First-principles data

Crystal, Space group, Functional, Remark, c-axis component of the lattice thermal conductivity tensor at 300 K [W m-1 K-1]
BeCd5Se2Te4, P3m1, DFT (r2SCAN), doubtful, 2.724
MgCaSe2, R3m, DFT (r2SCAN), doubtful, 3.998
MgHgSe2, I-42d, DFT (PBEsol), doubtful, 1.101